Calculated properties

1. BaGe6N8 in Imm2, electrons: HSE06 with spin–orbit coupling thermoelectric power (TEP) at 300 K with doping of 1e+18 per cubic centimetre -527 μV K⁻¹, thermoelectric power (TEP) at 300 K with doping of 1e+19 per cubic centimetre -331 μV K⁻¹, thermoelectric power (TEP) at 300 K with doping of 1e+20 per cubic centimetre -153 μV K⁻¹, thermoelectric power (TEP) at 300 K with doping of 1e+21 per cubic centimetre -51 μV K⁻¹
2. ruthenium aluminum silicide Ru3Al2Si3 in P-1, Mg_Al defect, Wyckoff position 2i (0.05, 0.64, 0.27), at the chemical potential limit that most favours the defect: r2SCAN with HSE06 band edges formation energy (charge 0, Fermi level at VBM) -0.07 eV, formation energy (charge -1, Fermi level at VBM) -0.07 eV
3. Bi2CoFeO6 in R3: hybrid DFT (HSE06) formation energy per atom -1.25 eV atom⁻¹
4. Ba4PdPt in C2/m: r2SCAN+rVV10 elastic tensor component C11 18.9 GPa, elastic tensor component C12 6.0 GPa, elastic tensor component C13 13.1 GPa, elastic tensor component C22 33.9 GPa, elastic tensor component C23 12.2 GPa, elastic tensor component C33 22.8 GPa